First-principles data

## In1 O12 Sc7 in Pm
PBEsol results
remark: without LO-TO splitting
highest zone-center phonon: 662 cm-1

## ordered CdTe0.25S0.75 in R3m
r2SCAN + spin-orbit coupling results
remark: The undoped crystal's own electrons and holes change the coefficient by 10 μV/K or more up to 10¹⁹ per cm³ at 300 K, up to 10¹⁹ at 600 K and up to 10²⁰ at 900 K, and the second set's often at heavier doping and lower temperature too. Those values, of which some even have their sign reversed, hang on the gap, and on giving electrons and holes the same relaxation time. r2SCAN usually makes a gap too narrow. HSE06 gives these bands a gap of 0.37 eV
undoped carriers of each sign (300 K): 1.7e+18 per cm³
undoped carriers of each sign (600 K): 6.3e+18 per cm³
undoped carriers of each sign (900 K): 1.3e+19 per cm³

## Bi2 Cu1 Y6 in P-62m
r2SCAN+rVV10 results
formation energy: -0.6 eV/atom

## Pt2 Si1 Tm1 in Pnma
r²SCAN results
mean Bader charge (Tm): 1.76 e
mean Bader charge (Pt): -1.24 e
mean Bader charge (Si): 0.72 e

## Sr2YInS5 in Cmc21, (010) surface, ending in S over In
r²SCAN results
filled surface states above valence top: 0.54 eV
tensile surface stress averaged over directions: 0.3 N/m

## N5 Sr3 Y3 in Cm
PBEsol results
volume: 18 Å³/atom

## Pu1 Sb1 Te1 in P4/nmm
PBEsol+SOC results
density of states within about 0.2 eV of the Fermi level: 2.155 states/eV per atom
largest spin moment on one atom: 4.642 μB
largest orbital moment on one atom, in size: 2.467 μB

## Mn2AlIn in P4/mmm
PBEsol+DMFT results
largest lasting moment of a d shell in the paramagnet: 2.668 μB
largest instantaneous moment of a d shell: 3.030 μB

## Cu1 La2 Li1 O2 Te2 in P-4m2
r2SCAN shifted to the HSE06 gap results
computed onset above band gap: 0.13 eV
onset of direct absorption at 10 per μm: 3.51 eV
direct absorption at 589 nm: 0.00 per μm
efficiency of an ideal solar cell 0.5 μm thick by direct absorption: 6.8 %

## Ga5 Mn1 V1 in Cmmm, u: 6.0, double counting: fixed, bands: pbesol, kelvin: 600
PBEsol+DMFT at 600 K with U = 6 eV and a fixed double counting results
magnetic ions' share of the states at the poorer edge of the gap by DMFT, taken as 0 if there is no gap or a wide band sets it: 0.00 %

## C4 Cl3 Co1 O4 Pb1 in R3
HSE06+BSE results
energy of the lowest bright exciton: 2.422 eV

## Bi2 Ge3 S6 in C2/m
r²SCAN results
electron mass (along b): 0.42 m_e
electron mass (at 16° from a): 0.44 m_e
electron mass (at 16° from the normal to the ab plane): 1.1 m_e

## F4 H3 Li1 in R-3c
r²SCAN results
mean Bader basin volume (Li): 3.1 Å³
mean Bader basin volume (H): 0.8 Å³
mean Bader basin volume (F): 14.8 Å³

## Ag2 Mg3 in I4/mmm
r²SCAN results
permittivity at 633 nm (ε1): -21
permittivity at 633 nm (ε2): 23

## ordered Mg0.25Zn0.5Hg0.25S0.25Te0.75 in Pm
SOGGA results
elastic Debye temperature: 194.6 K

## C26H34N4 in P-1
HSE06 results
computed band gap: 2.3 eV